First-principles data

Formula	Space group	Case	Functional	Remark	Result
diruthenium phosphide	No. 189	-	r2SCAN meta-GGA	elastically unstable	second-order elastic constant C$_{11}$ 250 GPa; second-order elastic constant C$_{12}$ 412 GPa; second-order elastic constant C$_{13}$ 165 GPa; second-order elastic constant C$_{33}$ 373 GPa; second-order elastic constant C$_{44}$ 130 GPa
Al$_5$PSb$_4$	No. 44	neutral antimony on the phosphorus site (SbP), 70-atom supercell, referenced to the pure elements	PET-MAD-S 1.6 (machine-learned potential)	-	formation enthalpy 0.64 eV